DFT results

Task: estimate the hybrid DFT (HSE06) result for free carriers (electrons) in tetragonal praseodymium oxytelluride in I4/mmm, No. 139.
Answer: maximum PF/τ at 300 K 15 ×10¹⁰ W/(m K² s), maximum PF/τ at 600 K 30 ×10¹⁰ W/(m K² s) and maximum PF/τ at 900 K 44 ×10¹⁰ W/(m K² s)

Task: estimate the r²SCAN with spin–orbit coupling result for free carriers (electrons) in monoclinic La₂GaN₃ in C2/c, No. 15.
Answer: maximum PF/τ at 300 K 9.7 ×10¹⁰ W/(m K² s), maximum PF/τ at 600 K 26 ×10¹⁰ W/(m K² s) and maximum PF/τ at 900 K 40 ×10¹⁰ W/(m K² s)

Task: estimate the hybrid DFT (HSE06) result for holes in HoBi2O4Cl in P4/mmm.
Answer: maximum PF/τ at 300 K 10 ×10¹⁰ W/(m K² s), maximum PF/τ at 600 K 32 ×10¹⁰ W/(m K² s) and maximum PF/τ at 900 K 49 ×10¹⁰ W/(m K² s)

Task: estimate the r²SCAN with spin–orbit coupling result for holes in 2H-PbI2 in P-3m1.
Answer: maximum PF/τ at 300 K 16 ×10¹⁰ W/(m K² s), maximum PF/τ at 600 K 44 ×10¹⁰ W/(m K² s) and maximum PF/τ at 900 K 63 ×10¹⁰ W/(m K² s)

Task: estimate the r²SCAN with spin–orbit coupling result for electrons in BaMg(CO3)2 in R-3c.
Answer: maximum PF/τ at 300 K 6.7 ×10¹⁰ W/(m K² s), maximum PF/τ at 600 K 19 ×10¹⁰ W/(m K² s) and maximum PF/τ at 900 K 32 ×10¹⁰ W/(m K² s)

Q: What does r²SCAN with spin–orbit coupling give for hole carriers in rhombohedral BaGa₂Sb₂O₇ in R32, No. 155?
A: The maximum PF/τ at 300 K is 13 ×10¹⁰ W/(m K² s), the maximum PF/τ at 600 K is 23 ×10¹⁰ W/(m K² s) and the maximum PF/τ at 900 K is 25 ×10¹⁰ W/(m K² s).

Q: What does r²SCAN with spin–orbit coupling give for hole carriers in cubic zinc thioaluminate in Fd3̄m, No. 227?
A: The maximum PF/τ at 300 K is 42 ×10¹⁰ W/(m K² s), the maximum PF/τ at 600 K is 77 ×10¹⁰ W/(m K² s) and the maximum PF/τ at 900 K is 99 ×10¹⁰ W/(m K² s).

Task: estimate the r²SCAN with spin–orbit coupling result for hole carriers in zircon-type terbium vanadate.
Answer: maximum PF/τ at 300 K 17 ×10¹⁰ W/(m K² s), maximum PF/τ at 600 K 42 ×10¹⁰ W/(m K² s) and maximum PF/τ at 900 K 55 ×10¹⁰ W/(m K² s)

Q: What does r²SCAN with spin–orbit coupling give for holes in Rh2Se3 in Pbcn (remark: The undoped crystal's own electrons and holes change the coefficient by 10 μV/K or more up to 10²⁰ per cm³ at 300 K, up to 10²⁰ at 600 K and up to 10²¹ at 900 K, and the second set's often at heavier doping and lower temperature too. Those values, of which some even have their sign reversed, hang on the overlap, and on giving electrons and holes the same relaxation time. r2SCAN can close a real gap. HSE06 gives these bands a gap of 0.20 eV)?
A: The maximum PF/τ at 300 K is 6.1 ×10¹⁰ W/(m K² s), the maximum PF/τ at 600 K is 18 ×10¹⁰ W/(m K² s) and the maximum PF/τ at 900 K is 24 ×10¹⁰ W/(m K² s).

Task: estimate the HSE06 with spin–orbit coupling result for free carriers (electrons) in trigonal Li₂CeN₂ in P3̄m1, No. 164 (remark: The electrons are so heavy that they may hop rather than move in bands, which the calculation assumes).
Answer: maximum PF/τ at 300 K 21 ×10¹⁰ W/(m K² s)

Task: estimate the r²SCAN with spin–orbit coupling result for electrons in Sr2Ca2Bi2S in I4/mmm (remark: The undoped crystal's own electrons and holes change the coefficient by 10 μV/K or more up to 10¹⁸ per cm³ at 900 K, and the second set's often at heavier doping and lower temperature too. Those values hang on the gap, and on giving electrons and holes the same relaxation time. r2SCAN usually makes a gap too narrow).
Answer: highest power factor normalised by the relaxation time at 300 K with a Seebeck coefficient of magnitude no less than 100 microvolts per K 2.7 ×10¹⁰ W/(m K² s) and highest power factor normalised by the relaxation time at 600 K with a Seebeck coefficient of magnitude no less than 100 microvolts per K 16 ×10¹⁰ W/(m K² s)

Task: estimate the HSE06 with spin–orbit coupling result for hole carriers in triclinic C₉H₇NaO₇ in P1̄, No. 2.
Answer: maximum PF/τ at 300 K 7.9 ×10¹⁰ W/(m K² s), maximum PF/τ at 600 K 9.2 ×10¹⁰ W/(m K² s) and maximum PF/τ at 900 K 8.7 ×10¹⁰ W/(m K² s)

Task: estimate the r²SCAN with spin–orbit coupling result for free carriers (electrons) in tetragonal BeSiSb₂ in I4̄2d, No. 122 (remark: The undoped crystal's own electrons and holes change the coefficient by 10 μV/K or more up to 10¹⁸ per cm³ at 600 K and up to 10¹⁹ at 900 K, and the second set's often at heavier doping and lower temperature too. Those values, of which some even have their sign reversed, hang on the gap, and on giving electrons and holes the same relaxation time. r2SCAN usually makes a gap too narrow. HSE06 gives these bands a gap of 0.73 eV).
Answer: maximum PF/τ at 300 K 6.0 ×10¹⁰ W/(m K² s), maximum PF/τ at 600 K 25 ×10¹⁰ W/(m K² s) and maximum PF/τ at 900 K 57 ×10¹⁰ W/(m K² s)

Q: What does HSE06 with spin–orbit coupling give for hole carriers in monoclinic ordered PtTe₀.₅Se₁.₅ in C2/m, No. 12?
A: The maximum PF/τ at 300 K is 9.4 ×10¹⁰ W/(m K² s), the maximum PF/τ at 600 K is 19 ×10¹⁰ W/(m K² s) and the maximum PF/τ at 900 K is 24 ×10¹⁰ W/(m K² s).

Task: estimate the r²SCAN with spin–orbit coupling result for hole carriers in orthorhombic La₃NbO₇ in Cmcm, No. 63.
Answer: maximum PF/τ at 300 K 8.0 ×10¹⁰ W/(m K² s), maximum PF/τ at 600 K 16 ×10¹⁰ W/(m K² s) and maximum PF/τ at 900 K 19 ×10¹⁰ W/(m K² s)

Q: What does r²SCAN with spin–orbit coupling give for electrons in Ba3Cu2Sc2O5S2 in I4/mmm?
A: The maximum PF/τ at 300 K is 3.4 ×10¹⁰ W/(m K² s), the maximum PF/τ at 600 K is 7.5 ×10¹⁰ W/(m K² s) and the maximum PF/τ at 900 K is 17 ×10¹⁰ W/(m K² s).